Computed values

- Cs2Pu3O6 (C2/m): DFT-HSE06 calculated Eg^dir 0.26 eV
- InHfPSe6 (P-1): r²SCAN+rVV10 calculated Eg^dir 0.56 eV
- SnHfCo2O6 (Pna21, No. 33): r²SCAN+U+rVV10 calculated Eg^dir 1.87 eV
- NpCaNa2Te4 (P2/m, No. 10): DFT-HSE06 calculated Eg^dir 1.35 eV
- K3Ni2SbO6 (C2/m): DFT-HSE06 calculated Eg^dir 4.28 eV, calculated band gap with SOC 4.23 eV
- B2S3 (P21/c): DFT-HSE06 calculated Eg^dir 3.28 eV, calculated band gap with SOC 2.87 eV; vs experiment: B2S3 (phase not stated): band gap 3.7 eV
- NaPr3Ge4O13 (P-1): DFT-HSE06 (remark: 4f levels left out) calculated Eg^dir 5.28 eV
- C16H8F3NS3 (P-1, No. 2): r²SCAN+rVV10 calculated Eg^dir 1.95 eV
- NbTiLaO6 (C2, No. 5): DFT-HSE06 calculated Eg^dir 5.07 eV, calculated band gap with SOC 4.92 eV
- MoVNbO6 (C2/c, No. 15): DFT-HSE06 calculated Eg^dir 1.13 eV
- Ca9Ge3O2 (P-3m1, No. 164): DFT-HSE06 calculated Eg^dir 0.69 eV
- orthorhombic calcium bismuth titanate: DFT-HSE06 calculated Eg^dir 4.04 eV, calculated band gap with SOC 3.56 eV, calculated smallest direct gap including spin–orbit coupling (SOC) 3.66 eV; vs experiment: band gap 3.36 eV
- C12H6N2S4 (P21/c, No. 14): DFT-HSE06 calculated Eg^dir 2.44 eV, calculated band gap with SOC 2.41 eV
- CoScF5 (C2/c): r²SCAN+U calculated Eg^dir 4.20 eV
- La4CeP5 (I4/m): DFT-HSE06 calculated Eg^dir 0.46 eV
- TFE (P21/c, No. 14): DFT-HSE06 calculated Eg^dir 6.46 eV
- ordered Mg0.25Cd0.25Zn0.5O (I-42m, No. 121): DFT-HSE06 calculated Eg^dir 2.48 eV, calculated band gap with SOC 2.47 eV
- C8H14N2O7 (P-1, No. 2): DFT-HSE06 calculated Eg^dir 5.62 eV, calculated band gap with SOC 5.60 eV
- In5CsS8 (C2/m, No. 12): GW (G0W0 from r²SCAN) calculated Eg^dir 2.57 eV, quasiparticle renormalization factor Z at the VBM 0.76, CBM quasiparticle weight Z 0.80, calculated band gap with SOC 2.51 eV, calculated smallest direct gap including spin–orbit coupling (SOC) 2.57 eV
- MnCs3I5 (I4/mcm, No. 140): r²SCAN+U+rVV10 calculated Eg^dir 3.51 eV, calculated band gap with SOC 3.25 eV
- VAg2CsO4 (I-42m, No. 121): DFT-r2SCAN calculated Eg^dir 2.00 eV
- Sn2BaS3 (Pm, No. 6): DFT-HSE06 calculated Eg^dir 1.22 eV, calculated band gap with SOC 1.20 eV, calculated smallest direct gap including spin–orbit coupling (SOC) 1.20 eV
- SiOF2 (P21, No. 4): DFT-HSE06 calculated Eg^dir 8.97 eV, calculated band gap with SOC 8.85 eV
- PuAgLi2Cl8 (P-1, No. 2): DFT-HSE06 calculated Eg^dir 1.58 eV